r²SCAN gives Mg2Ge3O8 [C2/m] an average linear thermal expansivity at T = 300 K of 6.4 10⁻⁶/K, a mean coefficient of linear thermal expansion from 300 to 1000 K of 8.1 10⁻⁶/K, a direction-averaged linear thermal expansivity at 300 K from a full quasi-harmonic calculation of 6.5 10⁻⁶/K, an average Gruneisen parameter at 300 K of 1.04, a rate of pressure rise with temperature at constant volume at 300 K of 2.9 MPa/K and a zero-point volume expansion of 0.84 % of volume.